{"formula": "Sr-Mg-Zn-In compound SrMgZnIn₂", "sg": "I4mm", "xc": "DFT (r2SCAN)", "3d orbital population per Zn atom (occupied states)": 10, "EF-referenced center of mass of the occupied Zn 3d partial DOS [eV]": -7.40, "5s orbital population per In atom (occupied states)": 1.4, "EF-referenced center of mass of the occupied In 5s partial DOS [eV]": -5.29, "5p orbital population per In atom (occupied states)": 2.8, "EF-referenced center of mass of the occupied In 5p partial DOS [eV]": -2.37}
{"formula": "K₂SrCdBiSb", "sg": "Pmc2₁", "xc": "r²SCAN+rVV10", "6p orbital population per Bi atom (occupied states)": 4.8, "occupied Bi 6p band center relative to the valence band maximum [eV]": -1.35, "5s orbital population per Sb atom (occupied states)": 1.8, "occupied Sb 5s band center relative to the valence band maximum [eV]": -8.50, "5p orbital population per Sb atom (occupied states)": 4.7, "occupied Sb 5p band center relative to the valence band maximum [eV]": -1.44}
{"formula": "La2Ni2Cu3", "sg": "C2/m", "xc": "DFT (r2SCAN)", "5d orbital population per La atom (occupied states)": 2.3, "EF-referenced center of mass of the occupied La 5d partial DOS [eV]": -2.34, "4f orbital population per La atom (occupied states)": 0.2, "EF-referenced center of mass of the occupied La 4f partial DOS [eV]": -1.90, "3d orbital population per Ni atom (occupied states)": 8.9, "EF-referenced center of mass of the occupied Ni 3d partial DOS [eV]": -1.81}
{"formula": "Ni₈As₂P", "sg": "Immm", "xc": "DFT (r2SCAN)", "3p orbital population per P atom (occupied states)": 3.8, "EF-referenced center of mass of the occupied P 3p partial DOS [eV]": -6.07}
{"formula": "Ta₃SiC", "sg": "Cmcm", "xc": "DFT (r2SCAN)", "5d orbital population per Ta atom (occupied states)": 4.0, "EF-referenced center of mass of the occupied Ta 5d partial DOS [eV]": -3.39, "3p orbital population per Si atom (occupied states)": 2.9, "EF-referenced center of mass of the occupied Si 3p partial DOS [eV]": -4.27, "2p orbital population per C atom (occupied states)": 3.3, "EF-referenced center of mass of the occupied C 2p partial DOS [eV]": -4.94}
{"formula": "calcium gold arsenide (Ca₈Au₃As₂)", "sg": "Cmmm", "xc": "DFT (r2SCAN)", "5d orbital population per Au atom (occupied states)": 9.8, "EF-referenced center of mass of the occupied Au 5d partial DOS [eV]": -4.78, "4s orbital population per As atom (occupied states)": 1.8, "EF-referenced center of mass of the occupied As 4s partial DOS [eV]": -10.77, "4p orbital population per As atom (occupied states)": 5.0, "EF-referenced center of mass of the occupied As 4p partial DOS [eV]": -2.69}
{"formula": "La2Sb", "sg": "I4/mmm", "xc": "r²SCAN+rVV10", "5d orbital population per La atom (occupied states)": 2.3, "EF-referenced center of mass of the occupied La 5d partial DOS [eV]": -1.61, "4f orbital population per La atom (occupied states)": 0.1, "EF-referenced center of mass of the occupied La 4f partial DOS [eV]": -1.36, "5s orbital population per Sb atom (occupied states)": 1.5, "EF-referenced center of mass of the occupied Sb 5s partial DOS [eV]": -9.31}
{"formula": "Pd-Cu-In compound Pd₆CuIn", "sg": "P4/mmm", "xc": "DFT (r2SCAN)", "4d orbital population per Pd atom (occupied states)": 9.4, "EF-referenced center of mass of the occupied Pd 4d partial DOS [eV]": -2.59, "3d orbital population per Cu atom (occupied states)": 9.7, "EF-referenced center of mass of the occupied Cu 3d partial DOS [eV]": -2.16, "5s orbital population per In atom (occupied states)": 1.1, "EF-referenced center of mass of the occupied In 5s partial DOS [eV]": -6.40}